Calculated properties

[r²SCAN] FeGaMn2 [Fm-3m]: C11 = 137 GPa, C12 = 96.0 GPa, C44 = 119 GPa
[r²SCAN] Sc5Te2 [Cmcm]: modulus of rigidity (G) = 32.7 GPa, Young's modulus = 85.0 GPa, lateral contraction ratio ν = 0.30, crystal density = 4.94 g/cm3, bulk modulus = 69.6 GPa, elastic anisotropy (universal index) = 1.6
[r²SCAN] (10-17)-oriented HfMgN2 surface [R-3m], a half layer of Mg termination above N: shift of the outer Mg atoms toward the vacuum, relative to the slab midplane = -0.10 Å
[r2SCAN+U] Co3FO5 [P2/m]: C44 = 104 GPa, C55 = 191 GPa, C66 = 121 GPa, C15 = 18.7 GPa, C25 = 10.4 GPa, C35 = 35.0 GPa
[PET-OMat-S (machine-learned potential)] Ta2Nb2AsP3 [Cm]: formation energy per atom = -0.86 eV/atom
[HSE06] Hf2(CN2)N2 [P-3m1]: calculated energy band gap = 3.54 eV
[HSE06] MgN2Zr [R-3m], Mg antisite on the Zr site (Mg(Zr)) (remark: further charges may be stable): (-/0) thermodynamic transition level above the valence band edge = 0.00 eV, (-/0) thermodynamic transition level below the conduction band edge = 2.04 eV, (2-/-) thermodynamic transition level above the valence band edge = 0.02 eV, (2-/-) thermodynamic transition level below the conduction band edge = 2.02 eV
[r²SCAN] CaGa2NiRu [I-4m2]: imaginary part of the dielectric constant due to interband transitions at 3 eV = 10, imaginary part of the dielectric constant due to interband transitions at 5 eV = 3.8
[r²SCAN] Co2Hf3Sc [Pmc21]: DOS at EF = 0.78 per eV per atom
[r²SCAN] Al4Gd2O15Sr6 [C2]: formation energy per atom = -3.31 eV/atom
[r²SCAN] GaPd6Pt [P4/mmm]: 4p orbital population per Ga atom (occupied states) = 2.0, band center ε_4p − EF of occupied Ga states = -3.93 eV
[r2SCAN+U] Ca15Ir4NiO24 [P2]: magnetic moment per atom = 0.05 μB/atom
[HSE12s] (100)-oriented Au3KSn3 surface [Pmmn], 7.0 Å film (remark: doubtful: it includes the strain energy of another functional's geometry): specific surface energy = 0.46 J/m²
[r²SCAN] MnPd9Pt2 [P4/mmm]: 3d-projected local density of states at the Fermi level per eV per manganese atom = 0.17, 4d-projected local density of states at the Fermi level per eV per palladium atom = 1.07, 5d-projected local density of states at the Fermi level per eV per platinum atom = 1.41
[r²SCAN] Ca2Pd2Cd [Immm]: volume = 22.6 Å³/atom
[HSE06] ordered MgTe0.75Se0.25 [P-4m2]: calculated minimum direct energy gap = 3.03 eV, calculated band-gap energy (incl. SOC) = 2.75 eV
[r²SCAN] HfPd7 [I4/mmm]: unscreened plasma frequency = 4.36 eV, Fermi velocity vF (rms) = 4.07 ×10⁵ m/s, bulk resistivity × electron mean free path = 12.8 ×10⁻¹⁶ Ω m², minimum unscreened plasma frequency = 3.44 eV, largest principal plasma frequency = 4.75 eV, figure of merit ρλ along the optimal transport axis = 11.0 ×10⁻¹⁶ Ω m²
[r²SCAN] AuSc2Se [Cmcm]: 3d-projected local density of states at the Fermi level per eV per scandium atom = 0.73, 5d-projected local density of states at the Fermi level per eV per gold atom = 0.068, 4p-projected local density of states at the Fermi level per eV per selenium atom = 0.043
[r2SCAN+rVV10] LaP2V [P4/nmm]: crystal density = 5.40 g/cm3, decomposition energy (negative if stable) = 186 meV atom⁻¹, cohesive energy of the solid = 5.25 eV/atom, D(EF) = 0.21 per eV per atom
[PBEsol] LiCuGa2Se4 [I-42m]: elastic Debye temperature θD = 259.1 K
[r²SCAN] Nb7B6C3 [Cmmm], (021) surface, ending in Nb over Nb: work function Φ = 4.28 eV
[r2SCAN+rVV10] CrMn2Te6V [R3]: electric field gradient Vzz at Cr = 0.40 ×10²¹ V/m², EFG asymmetry (Cr) = 0.00, modulus of the chromium nuclear quadrupole coupling e²Qq/h = 1.47 MHz, highest nuclear quadrupole resonance frequency of chromium = 0.734 MHz, electric field gradient Vzz at V = 1.36 ×10²¹ V/m², EFG asymmetry (V) = 0.00
[HSE06] anti-Ruddlesden-Popper Sr4P2O [I4/mmm]: high-frequency dielectric constant = 6.16, n = 2.48, refractive index anisotropy (Δn) = 0.081, normal-incidence reflectance below the band gap = 0.181, clamped-ion polarisability = 27.5 Å³ per formula unit
[r²SCAN] AsBCa3O3 [P63/mmc]: calculated minimum direct energy gap = 2.85 eV